* AsSb$_{3}$Se$_{3}$Te$_{3}$ (Cm): optB88-vdW cell volume 607.6 Å³, number of atoms in the cell 20
* grossite calcium dialuminate: HSE06+D3 unit cell volume (48 atoms) 583.7 Å³, volume per atom 12.16 Å³